Calculated properties

Y(BH$_4$)Br$_2$ (space group I222, #23) by r2SCAN+rVV10 -> theoretical smallest direct gap 3.80 eV